Q: What does r2SCAN give for La2AlNiO6 [C2/m] (remark: doubtful: the cell and its end members may not have kept one structure)?
A: The E_mix (ref. LaNiO3 and LaAlO3, both Imma) is 24.33 meV per atom.